| formula | symmetry | case | theory | result | observed |
|---|---|---|---|---|---|
| orthorhombic K$_2$PtP$_2$ | Cmcm | - | r2SCAN | density 4.53 g/cm³; energy above competing phases 250 meV/atom; cohesive energy 3.26 eV/atom; states at Fermi level 0.59 per eV per atom | - |
| orthorhombic LiAl(CN$_2$)$_2$ | Pbcn | - | r2SCAN+D4 | density 2.43 g/cm³; energy above competing phases -13 meV/atom | - |
| tetragonal YRe$_4$Al$_8$ | I4/mmm | - | r2SCAN | density 8.30 g/cm³; energy above competing phases 2 meV/atom; cohesive energy 5.26 eV/atom; states at Fermi level 0.32 per eV per atom | - |
| rutile-type OsO$_2$ | - | - | PBEsol | density 11.56 g/cm³; mean distance to the nearest neighbour 1.953 Å; lattice constant a 4.471 Å; lattice constant c 3.193 Å; mean distance from the Os site to its 6 nearest neighbours 1.986 Å | density 11.4 g/cm³ (rutile), a = 4.519, c = 3.196 Å (rutile type) |
| cubic VNi$_2$Be | Fm$\bar{3}$m | - | r2SCAN | density 6.97 g/cm³; energy above competing phases 116 meV/atom; cohesive energy 4.67 eV/atom; states at Fermi level 0.78 per eV per atom | - |
| rhombohedral perovskite CsGeCl$_3$ | - | - | r2SCAN | density 3.17 g/cm³; energy above competing phases -24 meV/atom; cohesive energy 3.21 eV/atom | CsGeCl3 (hexagonal): density 3.15 g/cm³ (298 K) |
| cubic MgNi$_5$ | F$\bar{4}$3m | - | r2SCAN | density 7.39 g/cm³; energy above competing phases 121 meV/atom; cohesive energy 4.12 eV/atom; states at Fermi level 1.14 per eV per atom | - |
| KCrMoF7 | Cm | - | r2SCAN+U | density 3.88 g/cm³; energy above competing phases 88 meV/atom | - |
| hexagonal LaPt$_2$Sn | P6$_3$/mmc | - | r2SCAN | density 12.11 g/cm³; energy above competing phases 54 meV/atom; cohesive energy 5.65 eV/atom; states at Fermi level 0.50 per eV per atom | - |
| monoclinic Ba$_7$B$_{16}$O$_{31}$ | C2 | - | r2SCAN | density 3.64 g/cm³; cohesive energy 6.56 eV/atom | - |
| GaGeO3(OH) | Pmc21 | no spin | r2SCAN | density 5.37 g/cm³; cohesive energy 4.65 eV/atom | - |
| corundum-type Ga$_2$O$_3$ | - | - | r2SCAN+rVV10 | density 6.50 g/cm³; energy above competing phases 7 meV/atom; cohesive energy 5.06 eV/atom | density 6.4762 g/cm³ (α (corundum), 297 K, X-ray density); Ga2O3 (C2/m): cohesive energy 4.94 eV per atom (heats of formation) |
| cubic HfTi$_3$N$_4$ | Pm$\bar{3}$m | - | r2SCAN | density 7.76 g/cm³; energy above competing phases 37 meV/atom; cohesive energy 6.85 eV/atom; states at Fermi level 0.41 per eV per atom | - |
| triclinic MnVO(PO$_4$) | P$\bar{1}$ | - | r2SCAN+U | density 3.93 g/cm³ | - |
| MgAl2S4 | I-4 | - | PBE | density 2.17 g/cm³; energy above competing phases 6 meV/atom; cohesive energy 4.14 eV/atom | - |
| rhombohedral Si$_2$H$_3$IF$_4$ | R3m | - | r2SCAN+D4 | density 2.19 g/cm³; energy above competing phases 31 meV/atom | - |
| monoclinic ZrSi$_2$S$_6$ | C2/m | - | vdW-DF-cx | density 2.95 g/cm³; states at Fermi level 0.185 per eV per atom | - |
| orthorhombic Sc$_3$Hf$_5$Sb$_4$ | Amm2 | - | r2SCAN+rVV10 | density 8.96 g/cm³; energy above competing phases 41 meV/atom; cohesive energy 5.46 eV/atom; states at Fermi level 0.51 per eV per atom | - |
| tetragonal LaAl$_4$ | I4/mmm | - | r2SCAN | density 3.87 g/cm³; energy above competing phases 5 meV/atom; cohesive energy 4.04 eV/atom; states at Fermi level 0.50 per eV per atom | density 4.08 g/cm³ (tetragonal, X-ray density) |
| orthorhombic K$_3$I$_3$F$_{10}$ | Cmmm | - | PBE | density 2.44 g/cm³; energy above competing phases 29 meV/atom; cohesive energy 3.04 eV/atom | - |
| Li2MnIn | F-43m | - | r2SCAN | density 4.36 g/cm³; cohesive energy 2.40 eV/atom; states at Fermi level 0.181 per eV per atom | - |
| orthorhombic BaLaCuSe$_3$ | Cmcm | - | r2SCAN | density 5.67 g/cm³; energy above competing phases -48 meV/atom; cohesive energy 4.78 eV/atom | - |
| monoclinic NiRhOF$_7$ | C2/m | - | r2SCAN+U | density 3.84 g/cm³; energy above competing phases 35 meV/atom; states at Fermi level 0.61 per eV per atom | - |
| CsCuUTe3 | Cmcm | - | r2SCAN+rVV10 | density 6.52 g/cm³; energy above competing phases -67 meV/atom; cohesive energy 4.04 eV/atom | - |
| tetragonal CsK$_4$Cl$_5$ | I4/mmm | - | r2SCAN+rVV10 | density 2.34 g/cm³; energy above competing phases 37 meV/atom; cohesive energy 3.36 eV/atom | - |
| Tl2I3Br | P21/m | - | r2SCAN+rVV10 | density 6.36 g/cm³; energy above competing phases 51 meV/atom; cohesive energy 2.28 eV/atom | - |
| Ag3NbO4 | P2/c | - | r2SCAN | density 7.19 g/cm³; energy above competing phases 58 meV/atom; cohesive energy 4.61 eV/atom | - |
| hexagonal BaAuPb | P6$_3$/mmc | - | r2SCAN | density 9.10 g/cm³; cohesive energy 3.45 eV/atom; states at Fermi level 0.46 per eV per atom | - |
| AgLuS2 | I41md | - | r2SCAN | density 6.85 g/cm³; energy above competing phases 22 meV/atom; cohesive energy 4.77 eV/atom | - |
| rhombohedral KSb$_2$O$_3$I | R3m | - | r2SCAN+rVV10 | density 4.43 g/cm³; energy above competing phases 40 meV/atom; cohesive energy 3.84 eV/atom | - |
| tetragonal TaH | P4$_2$/mmc | - | r2SCAN | density 14.57 g/cm³; energy above competing phases 99 meV/atom; states at Fermi level 0.22 per eV per atom | TaH (phase not stated): density 15.1 g/cm³ (given as specific gravity) |
| tetragonal CsInSiS$_4$ | I$\bar{4}$ | - | r2SCAN+rVV10 | density 3.28 g/cm³; cohesive energy 3.96 eV/atom | - |